Compound & Space group & Case & experiment & Method & Remark & Result \\
\hline
L12 trinickel silicide & - & uniaxial strain ∥ [110]: -1% & - & r2SCAN meta-GGA & - & minimum optical phonon frequency ω$_{min}$ at the Γ point (imaginary modes negative) 211.5 1/cm \\
SrNiZn2 & R3m & - & - & GGA-PBEsol & - & minimum optical phonon frequency ω$_{min}$ at the Γ point (imaginary modes negative) 68.01 1/cm \\
barium platinum copper antimonide (Ba$_2$PtCuSb$_2$) & P-6m2, hexagonal & - & - & HSE06 hybrid DFT & - & minimum optical phonon frequency ω$_{min}$ at the Γ point (imaginary modes negative) 44.53 1/cm \\
ZnHg$_4$Se$_2$Te$_3$ & R3m, rhombohedral & -3% isotropic strain within the (11-20) plane & - & GGA-PBEsol & doubtful: differences from other cells or methods may come from unequal k-meshes, smearings or other settings & minimum optical phonon frequency ω$_{min}$ at the Γ point (imaginary modes negative) 14.46 1/cm \\
potassium hexachloroplumbate & P-3m1, trigonal & - & - & GGA-PBEsol & - & minimum optical phonon frequency ω$_{min}$ at the Γ point (imaginary modes negative) -51.26 1/cm \\
quicklime & P6$_3$mc, hexagonal & - & CaO (Fm-3m): electronic permittivity = 3.28 (square of refractive index), refractive index = 1.838 (free lime in clinker) & r2SCAN meta-GGA & - & minimum optical phonon frequency ω$_{min}$ at the Γ point (imaginary modes negative) 74.39 1/cm; average ε$_∞$ 3.085; directionally averaged long-wavelength refractive index 1.756; birefringence Δn (n$_e$ − n$_o$) 0.012 \\
ordered Si$_{0.5}$Ge$_{0.1}$Sn$_{0.4}$ & I-4m2, tetragonal & - & - & DFT-LDA & - & minimum optical phonon frequency ω$_{min}$ at the Γ point (imaginary modes negative) 59.06 1/cm \\
Pb$_3$HgS$_3$Se & R3m, rhombohedral & - & - & DFT-LDA & - & minimum optical phonon frequency ω$_{min}$ at the Γ point (imaginary modes negative) 43.01 1/cm \\